compound & symmetry & functional & layer thickness between outermost nuclei [Å] & layer spacing in the crystal [Å] & shortest contact between layers [Å] \\
\hline
PrI2Cl & No. 63 & r2SCAN+rVV10 & 3.75 & 6.85 & 3.95 \\